Calculated properties

* Li5Pt3Sb3 [I-4m2], wavelength: 633, thickness: 10: DFT (PBEsol) minimum plasma energy over polarizations 5.99 eV, plasma frequency anisotropy ω_p,mid/ω_p,max along the principal axes 1, spectral width of the transparent region above the lowest plasmon frequency 0.00 eV, reflectance R at λ = 633 nm 75 %, −ε_1/ε_2 at 633 nm 2.42, L* colour parameter 68